With r2SCAN meta-GGA, we obtain for tetragonal FeRuRh6 (P4/mmm, No. 123) a net magnetic moment per formula unit of 0.00 μB.

With HSE06 hybrid DFT, we obtain for rhombohedral LiFeTi2O6 (R3, No. 146) (remark: not the ground state) a magnetic moment per formula unit of 5.0 μB.

Calculations on (ClO2)SbF6 (P2/c) with r2SCAN+rVV10 yield a net moment of 0.00 μB/formula unit.

With r2SCAN meta-GGA, we obtain for tetragonal PdMn (P4/mmm, No. 123) a magnetic moment of 0.00 μB per formula unit.

With r2SCAN meta-GGA, we obtain for SrMoC (P-3m1) a total magnetic moment per formula unit of 0.00 μB.

With PBE+U, we obtain for NaMnOF3 (P21) (remark: another spin order may be lower) a net magnetic moment per formula unit of 3.0 μB.

With r2SCAN meta-GGA, we obtain for orthorhombic VCr3Fe5 (Imm2, No. 44) (remark: doubtful; another spin order may be lower) a magnetic moment per formula unit of 9.29 μB.

Calculations on tetragonal Mn2NiAu (P4/mmm, No. 123) with DFT (PBEsol) (remark: another spin order may be lower) yield a net moment of 8.44 μB per formula unit.